First-principles data

Calculations on the Al–Sn exchange defect in Ba$_5$Al$_5$Sn in P$\bar{6}$m2 (charge: 0) with r2SCAN yield a close anti-site pair energy of 1.10 eV.
With r2SCAN, we obtain for Ir and Ru on each other's sites in RuIr3O8 in Immm (charge: 0) a close anti-site pair energy of 0.00 eV.
Calculations on the Sb–Si exchange defect in NbSiSb in P4/nmm (charge: 0) with r2SCAN yield a close anti-site pair energy of 1.48 eV.